{"compound": "orthorhombic Sc11Mg9Ag4", "space_group": "#65", "method": "r2SCAN meta-GGA", "field gradient Vzz (Ag) [×10²¹ V/m²]": 7.49, "field gradient's asymmetry (Ag)": 0.63}
{"compound": "tetragonal ZrTa4Mo5", "space_group": "#123", "method": "r2SCAN meta-GGA", "field gradient Vzz (Zr) [×10²¹ V/m²]": -2.93, "field gradient's asymmetry (Zr)": 0.00, "quadrupole coupling size (Zr) [MHz]": 12.4, "highest NQR line (Zr) [MHz]": 3.73}
{"compound": "orthorhombic Ca3ZnAl4O10", "space_group": "#29", "method": "r2SCAN meta-GGA", "field gradient Vzz (Zn) [×10²¹ V/m²]": 4.39, "field gradient's asymmetry (Zn)": 0.84, "quadrupole coupling size (Zn) [MHz]": 13.0, "highest NQR line (Zn) [MHz]": 3.52}
{"compound": "BaYCuTe2Se", "space_group": "Cmcm", "method": "r2SCAN+rVV10", "field gradient Vzz (Cu) [×10²¹ V/m²]": 0.38, "field gradient's asymmetry (Cu)": 0.81, "quadrupole coupling size (Cu) [MHz]": 2.01, "highest NQR line (Cu) [MHz]": 1.11, "field gradient Vzz (Te) [×10²¹ V/m²]": 11.2, "field gradient's asymmetry (Te)": 0.15}